Crystal; Symmetry; Theory; Mean fractional phonon linewidth ⟨Γ/ω⟩ at T = 300 K from r²SCAN+U [%]
F6 Mn4 O1; P42/nmc; Boltzmann equation in r²SCAN+U; 9.3